Compound & Space group & Theory & Result \\
\hline
BaCuAg & No. 187 & r2SCAN meta-GGA & net moment 0.00 μB per atom \\
tin monocarbide (SnC) & No. 186 & DFT (PBE) & lattice constant a 3.594 Å; lattice constant c 11.75 Å; density 6.604 g/cm³; mean distance to the nearest neighbour 2.201 Å; mean distance from Sn to its 4 nearest neighbours 2.202 Å \\
rubidium polyphosphate (RbPO$_3$) & No. 14 & r2SCAN meta-GGA & density 3.29 g/cm³; cohesive energy 4.98 eV/atom \\
Mg$_3$SeTe$_2$ & No. 44 & DFT (PBEsol) & mean electron mass 0.17 electron masses \\